DFT results

ScZrSnC (space group P-3m1) by PET-OMat-S (machine-learned potential) => formation energy -0.78 eV/atom